Computed values

| Crystal | Symmetry | System | Theory | Result |
|---|---|---|---|---|
| pyrochlore Y2Ti2O7(110) slab | - | - | band alignment in G0W0 (on r2SCAN's bands) | IP (G0W0, most stable surface) 7.21 eV; depth of the G0W0 quasiparticle conduction band edge below the vacuum level 2.38 eV |
| monoclinic LiVMoO6(201) slab | Cm | - | band alignment in G0W0 (on r2SCAN's bands) | IP (G0W0, most stable surface) 9.53 eV; depth of the G0W0 quasiparticle conduction band edge below the vacuum level 4.93 eV |
| hexagonal LuInO3(11-20) slab | P63cm | - | band alignment in G0W0 (on r2SCAN's bands) | IP (G0W0, most stable surface) 7.19 eV; depth of the G0W0 quasiparticle conduction band edge below the vacuum level 3.40 eV |
| CsGaTi2O6 | Immm | (010) surface | band alignment in G0W0 (on r2SCAN's bands) | IP (G0W0, most stable surface) 4.45 eV; surface one-shot GW electron affinity at the most stable facet -0.84 eV |